Simulation summary

We ran DFT (LDA) on Ga2O3 (space group Cc) and found that its volume of the unit cell (Z = 4) is 259.6 Å³. We ran rSCAN on Co2RhMgC (space group P4/mmm) (remark: doubtful) and found that its cell volume V (Z = 1) is 58.00 Å³.